Calculated properties

hexagonal La$_2$RuCo$_3$ (10$\bar{1}$0) surface (P6$_3$/mmc), 8.9 Å thick film / PBEsol+DMFT / electronic heat capacity coefficient 60.18 mJ/(mol K²)
orthorhombic GdCoGa$_2$ (Cmmm) / PBEsol+DMFT / electronic heat capacity coefficient 9.132 mJ/(mol K²)